Simulation summary

NbNiAs (Pnma); r²SCAN+SOC (remark: The undoped crystal's own electrons and holes change the coefficient by 10 μV/K or more up to 10²¹ per cm³ at 300 K, up to 10²¹ at 600 K and up to 10²¹ at 900 K, and the second set's often at heavier doping and lower temperature too. Those values, of which some even have their sign reversed, hang on the overlap, and on giving electrons and holes the same relaxation time. r2SCAN can close a real gap. HSE06 gives these bands no gap); σ<sub>cc</sub>/τ at zero doping and T = 300 K 83 ×10¹⁸ per Ω m s; σ<sub>cc</sub>/τ at zero doping and T = 600 K 97 ×10¹⁸ per Ω m s; σ<sub>cc</sub>/τ at zero doping and T = 900 K 110 ×10¹⁸ per Ω m s